DFT results

We ran r2SCAN on a random alloy of Y0.75Bi0.25F3 (Pnma, orthorhombic) and found that its energy of formation is -4.01 eV per atom.
When a neutral nitrogen vacancy (V_{N}) in N4Ti2Zr (Cmcm, orthorhombic) (N-rich) is calculated with r2SCAN, the defect formation energy is 0.90 eV.
When CaSi2Y (Amm2, orthorhombic) is calculated with r2SCAN, the nearest neighbours (Si–Si) is 2.46 Å, the nearest neighbours (Y–Si) is 3.00 Å and the nearest neighbours (Ca–Si) is 3.02 Å.
We ran r2SCAN on LaMgZn2 (Fm-3m, cubic) and found that its permittivity at 633 nm (ε1) is -12 and its permittivity at 633 nm (ε2) is 22.
We ran r2SCAN on CuGeHf (I4/mmm, tetragonal) and found that its highest phonon frequency is 252 cm-1, its mean phonon frequency is 158 cm-1, its Debye temperature of the mean phonon frequency is 304 K, its widest phonon gap is 20 cm-1, its zero point energy is 29.4 meV/atom and its isochoric specific heat at 298 K is 0.225 J/(g K).
When Cl6KPaRb (P-31c, trigonal) is calculated with r²SCAN+rVV10, the quadrupole coupling size (K) is 1.22 MHz, the highest NQR line (K) is 0.609 MHz, the field gradient Vzz (Cl) is 3.18 ×10²¹ V/m², the field gradient's asymmetry (Cl) is 0.41, the quadrupole coupling size (Cl) is 6.28 MHz and the highest NQR line (Cl) is 3.23 MHz.
When YCuSn (P63mc) is calculated with r2SCAN, the mean Bader basin volume (Y) is 16.2 Å³, the mean Bader basin volume (Cu) is 18.8 Å³ and the mean Bader basin volume (Sn) is 29.6 Å³.
When CaO6SnW (P-31c, trigonal) is calculated with r2SCAN, the energy above hull is 135 meV/atom, the cohesive energy is 5.78 eV/atom, the density is 6.07 g/cm³ and the formation energy with spin-orbit coupling is -2.396 eV/atom.
When Cu2LaYS4 (I-4m2) is calculated with r2SCAN, the mean electron mass is 1.02 electron masses.
When InIrSe3 (R-3) is calculated with r²SCAN+rVV10 and r²SCAN, the strongest infrared line is 223 cm-1, the strongest infrared line's intensity is 111 km/mol, the total infrared intensity is 702 km/mol and the highest polar longitudinal frequency is 232 cm-1.
We ran LDA+SOC on Pt (P63/mmc) and found that its lowest optical phonon at the zone centre (negative if imaginary) is 35.41 cm⁻¹.
When the (100) surface of Ag2AlBSe4 (I-4, tetragonal) (5.8 Å film) is calculated with PBEsol, the surface energy is 0.59 J/m².
We ran r²SCAN+rVV10 on S4Sn3 (C2/m, monoclinic) and found that its volume is 24.2 Å³ per atom.
We ran r²SCAN+U on Ag2Br8NpPb (P-1, triclinic) and found that its field gradient Vzz (Ag) is -6.50 ×10²¹ V/m², its field gradient's asymmetry (Ag) is 0.62, its field gradient Vzz (Pb) is -19.4 ×10²¹ V/m² and its field gradient's asymmetry (Pb) is 0.70.
When BCU (Cmcm, orthorhombic) is calculated with r2SCAN, the shear modulus is 142 GPa and the Young's modulus is 340 GPa.
When PrRbTe4 (P4/nbm, tetragonal) (at 300 K) is calculated with r²SCAN+rVV10, the lattice thermal conductivity (a) is 1.6 W/(m K), the lattice thermal conductivity (b) is 1.6 W/(m K) and the lattice thermal conductivity (c) is 0.60 W/(m K).
When CuPdZr2 (P4/mmm, tetragonal) (-1% uniaxial strain along [110]) is calculated with BEEF-vdW, the volume is 18.3 Å³ per atom.
We ran rSCAN on Ba2RhNbO6 (Fm-3m) (remark: doubtful: it includes the strain energy of another functional's geometry) and found that its energy of formation is -2.64 eV per atom.
We ran r²SCAN+rVV10 on Br6PbRbSm (P-31c, trigonal) and found that its distance to the next valence band is 0.00 eV.
When ClN3Pa2 (C2/m, monoclinic) is calculated with r²SCAN+rVV10, the electrons per atom (filled shells, Cl 3p) is 5.3 and the band centre from the valence band top (filled shells, Cl 3p) is -3.72 eV.
We ran HSE06 on ZnCo4S5 (I-4m2) and found that its computed least direct gap is 2.82 eV.
When GeSi (Pmma, orthorhombic) is calculated with HSE06, the electronic permittivity is 12.6, the refractive index is 3.55, the birefringence is 0.007, the reflectance below the gap is 0.315 and the electronic polarisability is 8.11 Å³ per formula unit.
We ran r²SCAN+rVV10 on I4/mmm Sr3Ti2O7(001) covered by Fd-3m Ge(100) and found that its work of separation is 1.40 J/m², its shortest distance across is 1.98 Å and its interface dipole is 3.44 eV.
When BiO6PbPt (P312, trigonal) is calculated with HSE03, the volume is 13.7 Å³ per atom.
We ran PBEsol on the (001) surface of FeSbTe (P21/c, monoclinic) (5.9 Å film) and found that its surface energy is 0.75 J/m².
When S substituting for Se (next to 1 In and 2 Sb) in Ba2InSbSe5 (P21) (1 in 20) is calculated with HSE06 (remark: doubtful: it includes the strain energy of another functional's geometry), the substitution energy is -0.19 eV.
When BiHg2K3O6 (C2/m, monoclinic) is calculated with HSE06, the computed least direct gap is 2.69 eV, the computed band gap with spin-orbit coupling is 2.37 eV and the computed least direct gap with spin-orbit coupling is 2.70 eV.
When a (10-10) film of BaCa3Pd (about 14 Å thick (on the ordered crystal's own axes)) is calculated with HSE06, the work function is 2.53 eV.
When Ni3W (Pmmn, orthorhombic) is calculated with r2SCAN, the states at Fermi level with spin-orbit coupling is 0.64 per eV per atom and the cohesive energy with spin-orbit coupling is 5.39 eV/atom.
We ran r2SCAN on IrMnNi6 (P4/mmm, tetragonal) and found that its mean Bader charge (Mn) is 0.69 e, its mean Bader charge (Ni) is -0.03 e and its mean Bader charge (Ir) is -0.54 e.
When Br8Co2CsY (C2/m, monoclinic) is calculated with r²SCAN+U+rVV10, the energy above hull is 78 meV/atom and the density is 3.96 g/cm³.
We ran r²SCAN+SOC on BiCd2O6Sb (R3, rhombohedral) and found that its r2SCAN gap with the coupling is 2.39 eV.